compound	symmetry	theory	result
calcite calcium carbonate	R3̄c	r2SCAN meta-GGA	electron Fröhlich parameter αe 6.42; hole Fröhlich coupling constant 8.87; effective longitudinal optical phonon frequency 50 meV
GaLaCaO₄	Pnma	r2SCAN meta-GGA	electron Fröhlich parameter αe 2.13; stabilisation energy of the electron polaron 137 meV; effective mass of the electron polaron 0.73 m_e; effective longitudinal optical phonon frequency 63 meV
In₂Ca₃Si₃O₁₂ garnet	-	r2SCAN meta-GGA	electron Fröhlich parameter αe 1.98; stabilisation energy of the electron polaron 139 meV; effective mass of the electron polaron 0.64 m_e; effective longitudinal optical phonon frequency 68 meV
Al₂SrC₂	P3̄m1	r2SCAN meta-GGA	electron Fröhlich parameter αe 0.666; stabilisation energy of the electron polaron 40 meV; effective mass of the electron polaron 0.43 m_e; hole Fröhlich coupling constant 0.888; polaron binding energy Ep (holes) 53 meV; polaron effective mass mp* (holes) 0.96 m_e
Ga4Al2O9	P-3c1	r2SCAN meta-GGA	electron Fröhlich parameter αe 1.38; stabilisation energy of the electron polaron 121 meV; effective mass of the electron polaron 0.40 m_e; effective longitudinal optical phonon frequency 86 meV
ordered Mg₀.₂Zn₀.₈O	P3m1	r2SCAN meta-GGA	electron Fröhlich parameter αe 0.955; stabilisation energy of the electron polaron 70 meV; effective mass of the electron polaron 0.32 m_e; effective longitudinal optical phonon frequency 72 meV
RuBiS	P2₁/c	r2SCAN meta-GGA	electron Fröhlich parameter αe 0.212; stabilisation energy of the electron polaron 5.9 meV; effective mass of the electron polaron 0.58 m_e; hole Fröhlich coupling constant 0.224; polaron binding energy Ep (holes) 6.3 meV; polaron effective mass mp* (holes) 0.70 m_e
AgCaSb	P6₃mc	r²SCAN+rVV10 and r²SCAN	electron Fröhlich parameter αe 0.405; stabilisation energy of the electron polaron 8.3 meV; effective mass of the electron polaron 0.39 m_e; hole Fröhlich coupling constant 0.329; polaron binding energy Ep (holes) 6.8 meV; polaron effective mass mp* (holes) 0.35 m_e